DFT results

Crystal; Symmetry; Case; Functional; Remark; Result; measured
tetragonal AgAs3Ca2Cu4; P-4m2; V_Ca^{0} center, 30-atom simulation cell, with respect to the elemental phases; DFT (PBEsol); -; defect formation enthalpy ΔHf 3.30 eV; -
rhombohedral S8TiTl3U3; R-3m; -; r2SCAN+rVV10; -; "U local moment 2.26 μ_B; Ti local moment 1.03 μ_B"; -
hexagonal GaIrV; P-62m; -; HISS; -; theoretical bandgap energy 0.00 eV; -
BaMg2Sn2; I4/mmm; -; r2SCAN meta-GGA; -; electronic density of states at the Fermi level N(EF) 0.21 per eV per atom; -
rhombohedral As2CV2; R-3m; -1.5% equibiaxial strain in (0001); N12; doubtful: the average over energy may be far from the value at the Fermi level itself, and can even change the other way; density of states within about 0.2 eV of the Fermi energy 0.758 states/eV per atom; -
rhombohedral HfMg4N8Nb3; R-3m; -; r2SCAN meta-GGA; -; "unscreened Drude plasma energy 4.34 eV; minimum Drude plasma frequency over polarization directions 2.54 eV; lowest bulk plasmon energy 1.79 eV; transparency bandwidth above the plasmon resonance 0.60 eV; solar energy absorption of an opaque layer 56 %; light transmittance τv of a 10 nm layer 86 %"; -
monoclinic IrLa4RhTe2; P2/m; -; r2SCAN+rVV10; -; bulk modulus B0 68 GPa; -
orthorhombic Al2As2GaSb; Imm2; +3.6% equibiaxial strain in (010); r2SCAN meta-GGA; -; atomic volume 26.2 Å^3/atom; -
rhombohedral BiCa2O6Pb; R3; -1% equibiaxial strain in (10-10); MACE-MPA-0 (machine-learned potential); -; atomic volume 14.8 Å^3/atom; -
anticotunnite lithium oxide; -; ε_[001] = +1.5%, uniaxial; HSE06+BSE; -; "binding energy of the lowest zero-momentum exciton 0.937 eV; first bright exciton energy EX 6.458 eV; refractive index at λ = 589 nm from the Bethe–Salpeter equation 1.810"; unstrained Li2O (antifluorite (C1), Fm-3m): refractive index 1.644 (at 589 nm)
monoclinic scandium tantalate; C2/m; -; r2SCAN+D3(BJ)-ATM; -; "lowest optical-branch frequency at the BZ center (negative for an imaginary mode) 71.53 cm^-1; average high-frequency dielectric constant 4.055; static refractive index n(0) averaged over directions 2.014"; -
orthorhombic CdGeO4Pb; Pmc21; +1.6% equibiaxial strain in (100); r2SCAN meta-GGA; -; lowest optical-branch frequency at the BZ center (negative for an imaginary mode) 62.83 cm^-1; -
orthorhombic Hf3Ni2Rh; Cmmm; -; r2SCAN meta-GGA; -; crystal density 12.8 g/cm³; -
hexagonal AgAuBa2Sb2; P-6m2; -; r2SCAN+rVV10; -; "Ba-site Vzz -1.07 ×10²¹ V/m²; (Vxx − Vyy)/Vzz at the Ba site 0.00; absolute value of the nuclear quadrupole coupling constant of barium 6.13 MHz; highest Ba NQR frequency 3.07 MHz; Ag-site Vzz 19.2 ×10²¹ V/m²; (Vxx − Vyy)/Vzz at the Ag site 0.00"; -
Nb5C4N; R-3m; at 10 GPa; MACE-MPA-0 (machine-learned potential); -; atomic volume 11.0 Å^3/atom; -
BaSn2O3; C2; -; r2SCAN meta-GGA; -; "stiffness coefficient c44 8.5 GPa; stiffness coefficient c55 15.2 GPa; stiffness coefficient c66 17.6 GPa; stiffness coefficient c15 -3.8 GPa; stiffness coefficient c25 1.5 GPa; stiffness coefficient c35 -1.5 GPa"; -
SnO2(101) (P42/mnm)/ZrO2(110) (P21/c) heterointerface; -; -; r2SCAN+rVV10 with HSE06 band edges; -; "VBO (SnO2 − ZrO2) -0.178 eV; CBO (SnO2 − ZrO2) -2.53 eV"; -
amorphous Hf0.7Ta0.16Si0.14O2.08; -; -; r2SCAN+rVV10; a learned potential made the glass; "electronic dielectric constant 4.12; ε_static 16.9"; -
Ia-3 Dy2O3(110) on P42/nmc ZrO2(100); -; -; r2SCAN+rVV10; -; "interface separation energy 3.14 J/m²; shortest nearest-neighbor distance across the interface 2.09 Å; dipole-induced potential shift at the interface -1.14 eV"; -
orthorhombic Ba3S5Si; Pnma; -; r2SCAN+rVV10; -; "energy above the convex hull 0.0 meV/atom; cohesive energy per atom 5.04 eV atom⁻¹; crystal density 4.12 g/cm³"; density 4.04 g/cm³ (X-ray diffraction)
rhombohedral NiPd4Se8; R-3m; -; r2SCAN meta-GGA; -; atomic volume 21.3 Å^3/atom; -
Ca3BiO3Cl3; Pnma; -; r2SCAN meta-GGA; -; "first moment of the normalized calcium partial phonon density of states 194 cm^-1; first moment of the normalized bismuth partial phonon density of states 113 cm^-1; first moment of the normalized oxygen partial phonon density of states 401 cm^-1; first moment of the normalized chlorine partial phonon density of states 141 cm^-1"; -
orthorhombic F9Fe3Tl; Amm2; -; HSE06 hybrid DFT; -; "theoretical minimum direct band gap 1.20 eV; theoretical energy gap including spin-orbit interaction 1.19 eV"; -
tetragonal strontium thioaluminate; I422; -1.6% equibiaxial strain in (110); PET-OMat-S (machine-learned potential); -; lowest optical-branch frequency at the BZ center (negative for an imaginary mode) 54.89 cm^-1; -
tetragonal CuSr2; I4/mcm; (101) surface plane, 5.1 Å thick film; HSEsol; doubtful: it includes the strain energy of another functional's geometry; surface energy 0.41 J/m²; -
tetragonal Ag2AuMg2Sc2Tl; P-4m2; -; r2SCAN meta-GGA; -; atomic volume 19.5 Å^3/atom; -
Ga5SbAs4; I-4m2; -; HSE06 hybrid DFT; -; "theoretical Eg^dir 0.919 eV; harmonic average of the effective mass of holes over crystal directions 0.122 mₑ"; -
triclinic Co2Pd2Pt5; P-1; -; r2SCAN meta-GGA; -; "average Bader volume per Co atom 10.2 Å^3; average Bader volume per Pd atom 14.2 Å^3; average Bader volume per Pt atom 16.3 Å^3"; -
rhombohedral F6IrSn; R-3; -; HSE06 hybrid DFT; doubtful: it relaxed to a cell whose proportions differ from the given one's by over 8%; theoretical bandgap energy 0.00 eV; -
rhombohedral boron subphosphide; R-3m; p-type transport; HSE06 + spin-orbit coupling; -; peak relaxation-time-normalized power factor at 300 K with S at least 100 μV K⁻¹ in absolute value 22 ×10¹⁰ W/(m K² s); -
tetragonal CaF6NiZn; P42nm; -; r2SCAN+U and HSE06; signs depend on the cell's orientation; "d15 0.6 pC/N; d31 0.0 pC/N; d33 0.0 pC/N"; -
tetragonal CuRu2Ta; I-4m2; -; DFT-LDA; -; "density of states within about 0.2 eV of the Fermi energy 1.238 states/eV per atom; Fermi-surface average of vF 2.206 10⁵ m/s"; -